Calculations on La3Sb2Te3 (space group Cmcm) with a learned potential, on a structure that the potential relaxed and DFT didn't yield a volume of the MLFF-optimized structure without DFT optimization of 32.60 Å³ per atom, a MLIP formation energy (MLIP-relaxed structure, no DFT relaxation) of -1.562 eV per atom and a MLIP energy above competing phases (MLIP-relaxed structure, no DFT relaxation) of 35 meV atom⁻¹.